First-principles data

Q: What does optB88-vdW give for Ga6P5Sb in #156?
A: The atomic volume is 22.6 Å^3/atom.

Q: What does Tersoff (force field) give for ordered Ge0.25Si0.75 in #187 ((0001)-plane biaxial strain: -2%)?
A: The atomic volume is 20.0 Å^3/atom.

Q: What does r2SCAN give for AlZn2CuSe4 in #121?
A: The atomic volume is 22.1 Å^3/atom.

Task: estimate the r2SCAN result for Ge4Si3C in #160 ((11-20)-plane biaxial strain: -1.5%).
Answer: atomic volume 18.6 Å^3/atom